| formula | space group | functional | result |
|---|---|---|---|
| RuCoY | Imma | r2SCAN meta-GGA | energy above hull 7 meV/atom; cohesive energy 5.28 eV/atom; states at Fermi level 0.56 per eV per atom; unenhanced Sommerfeld coefficient 3.96 mJ/(mol K²); density 8.22 g/cm³ |
| Ta3YN6 | P2_1/m | PBEsol, harmonic | ratio of the lowest phonon gap's upper edge to its lower (1 if there is no gap) by PBEsol 1; zero-point energy by PBEsol 70.3 meV per atom; vibrational entropy at 298 K by PBEsol 195 J/(mol K) |
| Mn2RbCs2F7 | I4/mmm | r2SCAN+U | isochoric heat capacity (50 K) 90 J/(mol K); isochoric heat capacity (100 K) 181 J/(mol K); isochoric heat capacity (200 K) 254 J/(mol K); isochoric heat capacity (298 K) 276 J/(mol K); isochoric heat capacity (600 K) 293 J/(mol K); isochoric heat capacity (1000 K) 298 J/(mol K) |
| AuMn3Ti4 | P4/mmm | r2SCAN meta-GGA | cohesive energy 4.20 eV/atom; states at Fermi level 0.62 per eV per atom; unenhanced Sommerfeld coefficient 11.68 mJ/(mol K²); density 7.94 g/cm³; formation energy with spin-orbit coupling -0.226 eV/atom |